First-principles data

The (0001) surface of YBiTe3 (R3m) was studied in r²SCAN+D4, where its surface energy equals 0.1 J/m^2. Within DFT (PBEsol), the (10-10) surface of La3NiIn3Ge2 (P-62m) (19.4 Å film) is found to have a surface energy of 1.0 J/m^2. The (0001) facet of trigonal CeAgZnAs2 (P3m1, No. 156) was studied in r²SCAN+rVV10 (remark: may be polar), where its surface energy equals 0.8 J/m^2. The (10-14) surface of BaAg2GeS4 (P3121) was studied in r²SCAN+rVV10, where its surface energy equals 0.6 J/m^2. Within r2SCAN meta-GGA, the (01-15) facet of rhombohedral Sr2Cd(PO4)2 (R3, No. 146) is found to have a surface energy of 0.7 J/m^2. The (011) facet of monoclinic TiPoO4 (C2/c, No. 15) was studied in r2SCAN meta-GGA, where its surface energy equals 0.6 J/m^2. Within r²SCAN+rVV10, the (310) surface of Rb3Hg4Bi2 (C2/m) is found to have a surface energy of 0.4 J/m^2. The (010) facet of orthorhombic CrFeCoGe (Imm2, No. 44) (CrFeCoGe termination above CrFeCoGe) was studied in r2SCAN meta-GGA, where its surface energy equals 2.0 J/m^2. The (100) facet of tetragonal lead ferrotantalate (I4/m, No. 87) (film thickness 8.4 Å) was studied in HSE06 hybrid DFT (remark: not the ground state), where its surface energy equals 1.0 J/m^2. The (010) facet of orthorhombic Ca2In (Pnma, No. 62) was studied in r2SCAN meta-GGA, where its surface energy equals 0.7 J/m^2. The (111) facet of perovskite MgNi3C was studied in r2SCAN meta-GGA, where its surface energy equals 1.8 J/m^2. Within r2SCAN meta-GGA, the (10-10) surface of LaTiGe3 (P63/mmc) (ending in Ge over La) is found to have a surface energy of 1.1 J/m^2. Within r²SCAN+rVV10, the (10-11) surface of (CO2)(TeF6) (R-3) is found to have a surface energy of 0.1 J/m^2. The (110) facet of tetragonal Mo3Cr (P4/mmm, No. 123) (film thickness 4.3 Å) was studied in DFT-LDA (remark: doubtful: it includes the strain energy of another functional's geometry), where its surface energy equals 3.1 J/m^2. The (101) facet of orthorhombic LaMgRh (Pnma, No. 62) (Mg termination above Rh) was studied in r2SCAN meta-GGA, where its surface energy equals 0.9 J/m^2. Within r2SCAN meta-GGA, the (010) facet of orthorhombic CaGd3Tb4N8 (Cmmm, No. 65) is found to have a surface energy of 1.0 J/m^2. The (110) surface of BaSr4Ca8 (C2/m) (15.5 Å film) was studied in optB88-vdW (remark: doubtful: it includes the strain energy of another functional's geometry), where its surface energy equals 0.5 J/m^2. Within r2SCAN meta-GGA, the (100) facet of tetragonal BaLa2Sc2O7 (I4/mmm, No. 139) is found to have a surface energy of 1.1 J/m^2. Within r²SCAN+rVV10, the (001) facet of orthorhombic mercury(II) metavanadate (Pbca, No. 61) is found to have a surface energy of 0.6 J/m^2. Within r2SCAN meta-GGA, the (210) facet of cubic ordered Sr0.5Ca0.5Al2 (F-43m, No. 216) is found to have a surface energy of 1.0 J/m^2. Within r2SCAN meta-GGA, the (100) surface of Nd2ScSi2 (P4/mbm) is found to have a surface energy of 1.3 J/m^2. Within r2SCAN meta-GGA, the (100) facet of cubic SiN2 (Pa-3, No. 205) (N termination above Si) is found to have a surface energy of 2.5 J/m^2. Within r2SCAN meta-GGA, the (100) facet of orthorhombic GaAl2N3 (Cmc21, No. 36) is found to have a surface energy of 2.2 J/m^2. Within r²SCAN+U, the (001) facet of β-cobalt tetraborate (half a plane of O termination above half a plane of B, half a plane of O and CoB2O3) is found to have a surface energy of 1.0 J/m^2. The (221) facet of orthorhombic disilicon dinitride oxide (Cmc21, No. 36) was studied in r2SCAN meta-GGA (remark: may be polar), where its surface energy equals 2.6 J/m^2. The (021) facet of orthorhombic Th2Au3Al4Si2 (Cmmm, No. 65) was studied in r2SCAN meta-GGA, where its surface energy equals 1.6 J/m^2. Within r2SCAN meta-GGA, the (0001) surface of PdGeF6 (R-3) (ending in half a plane of Pd over 3 F) is found to have a surface energy of 0.7 J/m^2. Within r²SCAN+D4, the (001) facet of triclinic ordered GeSe0.75S0.25 (P-1, No. 2) is found to have a surface energy of 0.2 J/m^2. Within r2SCAN meta-GGA, the (01-11) facet of trigonal Co2Al2Si (P-3m1, No. 164) (without spin polarization) is found to have a surface energy of 2.0 J/m^2. The (01-11) facet of trigonal Zr2N (P-3m1, No. 164) was studied in r2SCAN meta-GGA, where its surface energy equals 1.6 J/m^2. The (11-20) facet of hexagonal Ti5CuSb3 (P63/mcm, No. 193) was studied in r2SCAN meta-GGA, where its surface energy equals 1.4 J/m^2. Within r²SCAN+U, the (100) facet of cubic Ca3Co3Fe2O12 (Ia-3d, No. 230) is found to have a surface energy of 1.0 J/m^2.